According to r2SCAN, LaTiAlGe2 (space group I-4m2) has a states at the Fermi level of 0.51 per eV per atom. At the r2SCAN level, V6Ni16Si7 (space group Fm-3m) shows a mean Bader charge (V) of 1.08 e, a mean Bader charge (Ni) of -0.59 e and a mean Bader charge (Si) of 0.42 e. At the HSE06 level, RbCoOs2O8 (space group C2/m) shows a sizes of the largest moments within atomic spheres (Co) of 2.52 μB, a sizes of the largest moments within atomic spheres (Os) of 0.48 μB and a sizes of the largest moments within atomic spheres (O) of 0.14 μB. At the r2SCAN+rVV10 level, Rb2Au2TiS4 (space group P42/mcm) shows a mean Bader basin volume (Rb) of 26.7 Å³, a mean Bader basin volume (Au) of 24.8 Å³, a mean Bader basin volume (Ti) of 9.5 Å³ and a mean Bader basin volume (S) of 27.9 Å³. According to r2SCAN+U, the lutetium neptunium oxide LuNpO4 (space group P4/mmm) has a site moments (Np) of 1.91 μB and a site moments (O) of -0.04 μB. According to DD-r2SCANH, ZrGeO4 (space group I41/amd) (+1% biaxial strain in the (001) plane) has a computed smallest direct gap of 7.388 eV. At the r2SCAN level, the iridium platinum germanide IrPt3Ge4 (space group Pm) shows an electrons per atom (filled shells, Ir 5d) of 8.1, a band centre from the Fermi level (filled shells, Ir 5d) of -3.41 eV, an electrons per atom (filled shells, Pt 5d) of 8.9, a band centre from the Fermi level (filled shells, Pt 5d) of -4.33 eV, an electrons per atom (filled shells, Ge 4s) of 1.5 and a band centre from the Fermi level (filled shells, Ge 4s) of -9.57 eV. According to r2SCAN, BaMgPdAu (space group R3m) has a colour CIELAB (L*) of 79, a colour CIELAB (a*) of 0.00, a colour CIELAB (b*) of 10 and a colour CIELAB (C*) of 10.